crystal & symmetry & method & computed bandgap [eV] & measured \\
\hline
alpha-NiMoO$_{4}$ & - & HSE06 & 4.18 & band gap = 2.2 eV \\
Na$_{2}$SnIr$_{2}$S$_{6}$ & No. 12 & HSE06 & 2.71 & - \\